DFT results

Calculations on CaZn<sub>7</sub>O<sub>8</sub> (P3m1) with r²SCAN yield an average on-site harmonic force constant for calcium of 197 N/m, an average on-site harmonic force constant for zinc of 170 N/m and an average on-site harmonic force constant for oxygen of 193 N/m. With SG4, we obtain for LuRhH6 (R-3m) (remark: without LO-TO splitting) a maximum zone-center phonon frequency (no LO-TO splitting) of 2010 cm^-1. With r²SCAN + SOC, we obtain for n-type carriers in rhombohedral InScF6 (No. 148) a max. power factor/τ (Seebeck magnitude ≥ 100 μV/K, T = 300 K) of 3.4 ×10¹⁰ W/(m K² s) and a max. power factor/τ (Seebeck magnitude ≥ 100 μV/K, T = 600 K) of 22 ×10¹⁰ W/(m K² s). With vdW-DF-cx, we obtain for Zr<sub>2</sub>AlSb<sub>3</sub> (P-4m2) a calculated energy band gap of 0.00 eV. With r²SCAN, we obtain for TiFeSi (P-62m) a net magnetic moment μ of 0.00 μ_B/atom. With r²SCAN, we obtain for Mg8IrGe2 (C2/m) a mean Mg Bader volume of 7.4 Å^3, a mean Ir Bader volume of 60.7 Å^3 and a mean Ge Bader volume of 46.4 Å^3. With r²SCAN+rVV10, we obtain for non-crystalline Al<sub>0.57</sub>Ca<sub>0.43</sub>O<sub>1.285</sub> (remark: a learned potential made the glass; this method failed its lab check; its conductivities tend to be low) a thermal conductivity at 600 K from Allen-Feldman theory of 1.25 W/mK. With r²SCAN, we obtain for RbNdO2 (R-3m) (at 300 K) a median heat-carrier MFP of 14 nm, a κ-weighted median phonon speed of 2.5 km/s and a median phonon lifetime (heat-carrying modes) of 7.2 ps. With r²SCAN, we obtain for La<sub>2</sub>ZnGa (Fm-3m) (remark: metallic, and in good metals electrons carry most of the heat) a ratio of bulk modulus to shear modulus of 1.98, a longitudinal sound velocity v<sub>L</sub> of 3.67 km/s, a transverse acoustic velocity of 2.02 km/s, a v<sub>m</sub> of 2.25 km/s, a Θ<sub>D</sub> of 224 K and a κ<sub>min</sub> of 0.48 W/mK. Calculations on CoNi<sub>5</sub> (C2/m) with PBEsol yield a net magnetic moment μ of 0.79 μ_B/atom. Calculations on Mn2Ni9Zn (P4/mmm) with r²SCAN yield a Mn 3d partial density of states at the Fermi level per eV per Mn atom of 0.25, a Ni 3d partial density of states at the Fermi level per eV per Ni atom of 0.53 and a Zn 3d partial density of states at the Fermi level per eV per Zn atom of 0.020. Calculations on the (01-12) surface plane of V<sub>2</sub>Fe<sub>3</sub>Ge<sub>2</sub> (R3m) (terminated by half a layer of Fe, with 2 V beneath) with r²SCAN yield a work function of 4.05 eV.